Computed values

Task: estimate the BEEF-vdW result for a (112̄0)-oriented film of HfN (about 8 Å thick, with Mo for the outermost Hf).
Answer: DOS near E_F (about ±0.2 eV) 0.498 states/eV per atom

Q: What does r2SCAN+rVV10 with HSE06 band edges give for the Hᵢ defect in Mg₄SnSe₆ in No. 9?
A: The (−/+) CTL above the VBM is 1.79 eV and the (−/+) CTL below the CBM is 0.89 eV.

Q: What does r2SCAN meta-GGA give for Ta5Ru6Ga in Immm?
A: The unscreened free-carrier plasma energy ħω_p is 3.74 eV, the unscreened plasma energy (minimum over polarisation directions) is 2.37 eV, the lowest volume plasmon energy E_p is 16.06 eV, the solar absorptance of an opaque sample is 44 %, the visible light transmission (VLT) through a 10 nm film is 16 % and the spectral width of the hyperbolic regime is 0.00 eV.

Task: estimate the r2SCAN meta-GGA result for KAu₄Sn₂ in No. 120.
Answer: lightness (L*) 76, CIE 1976 a* coordinate 2, CIELAB b* -5 and C* 5

Task: estimate the r2SCAN meta-GGA result for Cu₄Ga₃AlSe₈ in No. 1.
Answer: energy above the hull (EAH) 1 meV per atom, cohesive energy E_c 3.61 eV/atom and ρ 5.35 g/cc

Task: estimate the HSE06 hybrid DFT result for A15 Mo₃Sn (-1% biaxial strain in the (001) plane).
Answer: calculated VBM–CBM gap 0.0 eV

Task: estimate the r2SCAN+U result for FeInHf2O6 in Pca21.
Answer: enthalpy of formation -2.9 eV/atom

Q: What does r2SCAN+rVV10 give for amorphous Si₀.₇₃Al₀.₂₇O₀.₈₇₅N₀.₆₆ (remark: a learned potential made the glass)?
A: The high-frequency dielectric constant ε_∞ is 3.15 and the static relative permittivity is 7.11.

Q: What does r2SCAN meta-GGA give for CaIrSi in No. 62?
A: The ρ is 8.10 g/cc, the decomposition energy (negative if stable) is 61 meV per atom, the cohesive energy E_c is 5.47 eV/atom and the N(E_F) is 0.42 per eV per atom.

Task: estimate the DFT (PBEsol) result for LaInSe₂ in No. 31.
Answer: transverse sound velocity v_t of the polycrystalline aggregate 2.183 km/s and Debye temperature from elastic constants 244.7 K

Q: What does r2SCAN meta-GGA give for V₆Rh₅Pt in No. 71 (remark: metallic, and in good metals electrons carry most of the heat)?
A: The ratio of bulk modulus to shear modulus is 1.98, the longitudinal speed of sound is 5.95 km/s, the transverse elastic wave velocity v_t is 3.26 km/s, the average sound speed v_avg is 3.64 km/s, the Debye characteristic temperature is 453 K and the minimum phonon thermal conductivity is 1.2 W/m·K.

Q: What does r2SCAN+rVV10 with HSE06 band edges give for P42/mnm MoO2(001) on Fd-3m Y2Ti2O7(100) (remark: this method failed a lab check: a barrier's change between two metals on one substrate)?
A: The n-type barrier height is 0.431 eV and the p-type barrier height is 4.07 eV.

Q: What does r2SCAN meta-GGA give for BaSrGa₂Si₂ in No. 194?
A: The Ba 5d PDOS at E_F (states/eV/Ba atom) is 0.69, the Sr 4d PDOS at E_F (states/eV/Sr atom) is 0.50, the Ga 4s PDOS at E_F (states/eV/Ga atom) is 0.020, the Ga 4p PDOS at E_F (states/eV/Ga atom) is 0.26 and the Si 3p PDOS at E_F (states/eV/Si atom) is 0.16.

Task: estimate the r2SCAN meta-GGA result for the defect chalcopyrite ZnGa₂S₄(110) surface (top layer half a layer of GaS₂, then ZnGaS₂, from the bulk band edges).
Answer: valence band maximum below the vacuum level 7.0 eV

Q: What does r2SCAN meta-GGA give for SrNi₃Au₂ in No. 191?
A: The g(E_F) is 0.71 per eV per atom.

Q: What does r2SCAN meta-GGA give for a neutral Ge vacancy in CaPd2Ge2 in I4/mmm (Ge-rich)?
A: The defect formation enthalpy ΔH_f is 1.8 eV.

Q: What does r2SCAN meta-GGA give for RhSbS in No. 198?
A: The rhodium phonon band centre is 188 cm-1, the antimony phonon band centre is 162 cm-1 and the sulfur phonon band centre is 289 cm-1.

Q: What does HSE06 hybrid DFT give for In₅Ga₃As₈ in No. 6 (remark: doubtful: it includes the strain energy of another functional's geometry)?
A: The total energy minus that of the Pmm2 configuration in which 38% of pairs are unlike is 4.261 meV per atom.

Task: estimate the r2SCAN+rVV10 result for alumotantite (AlTaO₄).
Answer: magnetization M 0.0 μB/atom

Task: estimate the r2SCAN meta-GGA result for a dilute Sn solute in Pt7Cu in Fm-3m (remark: it replaces Cu).
Answer: ΔH_sol at saturation 0.17 eV and ΔV on adding the solute 7.1 Å³ per solute atom

Task: estimate the DFT (PBEsol) result for NbInF₃ in No. 221.
Answer: lowest Γ-point phonon frequency excluding acoustic modes (imaginary reported as negative) -33.88 cm-1

Task: estimate the r2SCANh result for Tb₂MgTiO₆ in No. 14.
Answer: enthalpy of formation -3.6 eV/atom

Q: What does r2SCAN meta-GGA give for CaSn in No. 139?
A: The unscreened free-carrier plasma energy ħω_p is 4.64 eV, the unscreened plasma energy (minimum over polarisation directions) is 2.80 eV, the lowest volume plasmon energy E_p is 12.31 eV, the −ε_1/ε_2 at 633 nm is 0.13, the solar absorptance of an opaque sample is 45 % and the visible light transmission (VLT) through a 10 nm film is 32 %.

Task: estimate the r2SCAN+U result for CsMn₂F₆ in No. 74.
Answer: average electron effective mass 0.96 m0